Calculations on zinc-blende gallium(III) phosphide with DFT (PBEsol) yield a cell volume V (Z = 4) of 160.7 Å³.
Calculations on AlGa3P4 [Cm] with DFT (LDA) yield a cell volume V of 316.6 Å³ and a number of formula units Z of 2.
Calculations on AlGa2AsSb2 [P3m1] with PET-OMat-S (machine-learned potential) yield a cell volume V (Z = 1) of 166.6 Å³.
Calculations on TaSn2TiO6 [Fm-3m] with SevenNet-0 (machine-learned potential) yield a cell volume V (Z = 4) of 518.7 Å³ and a volume per atom of 12.97 Å³.
Calculations on Si2CGe [Fmm2] with DFT (PBEsol) yield a cell volume V of 260.1 Å³ and a number of formula units Z of 4.
Calculations on Lu4Sr3O9 [R3] with mBEEF yield a cell volume V (hexagonal axes) of 745.8 Å³ and a number of atoms in the cell of 48.
With DFT (r2SCAN), we obtain for YNi2 [I4/mmm] a cell volume V (12 atoms) of 198.2 Å³ and a volume per atom of 16.52 Å³.
Calculations on Ni3Zn2O8 [C2/m] with r²SCAN+U yield a cell volume V of 251.9 Å³ and a number of formula units Z of 2.
Calculations on Zn2PdCa3 [Pnma] with DFT (r2SCAN) yield a cell volume V (Z = 4) of 624.0 Å³.
With DFT (PBEsol), we obtain for Al3Ta3C5 [P63/mmc] a cell volume V (Z = 2) of 242.6 Å³ and a volume per atom of 11.03 Å³.
With DFT (r2SCAN), we obtain for In4B4As3Sb5 [Pmm2] a cell volume V (16 atoms) of 381.2 Å³.
With HSE06+D3, we obtain for ZrP2O6F2 [P-3m1] a cell volume V of 154.2 Å³ and a number of formula units Z of 1.
Calculations on Sn2IrCd [Cmcm] with DFT (r2SCAN) yield a cell volume V (16 atoms) of 335.3 Å³ and a volume per atom of 20.96 Å³.
Calculations on MnCu4Se4 [I-42m] with DFT (r2SCAN) yield a cell volume V (Z = 2) of 348.7 Å³.
With DFT (PBE), we obtain for SnPbSc2O6 [Pmn21] a cell volume V of 258.6 Å³ and a number of formula units Z of 2.
Calculations on Rb5O [P4/mbm] with optB86b-vdW yield a cell volume V of 672.8 Å³, a number of atoms in the cell of 12 and a volume per atom of 56.07 Å³.
Calculations on Zr8N8TeSe3 [Imm2] with DFT (PBEsol) yield a cell volume V of 611.7 Å³ and a number of formula units Z of 2.
With r²SCAN+rVV10, we obtain for Ba6P3O [Cmc21] a cell volume V of 1445 Å³, a number of atoms in the cell of 40 and a volume per atom of 36.13 Å³.
Calculations on Sn2YLu3C2 [P3m1] with DFT (r2SCAN) yield a cell volume V of 168.1 Å³, a number of formula units Z of 1 and a volume per atom of 21.01 Å³.
Calculations on SnTi3 [Pmmn] with DFT (PBEsol) yield a cell volume V of 138.8 Å³ and a number of formula units Z of 2.
With DFT (PBEsol), we obtain for titania (TiO2) [P3221] a cell volume V of 176.6 Å³, a number of formula units Z of 3 and a volume per atom of 19.62 Å³.
With DFT (PBEsol), we obtain for NaAsCO [R3m] a cell volume V (hexagonal axes, 12 atoms) of 357.4 Å³.
With DFT (PBEsol), we obtain for NbTa2AsO10 [Cm] a cell volume V of 355.7 Å³, a number of atoms in the cell of 28 and a volume per atom of 12.70 Å³.
Calculations on Co2AlSi [P4/mmm] with hybrid DFT (HSE06) yield a cell volume V of 43.25 Å³, a number of formula units Z of 1 and a volume per atom of 10.81 Å³.